Computed values

La3InO6 (Cmc2_1, No. 36) by r²SCAN with HSE06 band edges → n-type pinning energy below the conduction band minimum 0.50 eV
HgCd3S4 (P-43m, No. 215) by r²SCAN+rVV10 with HSE06 band edges → n-type pinning energy below the conduction band minimum -0.49 eV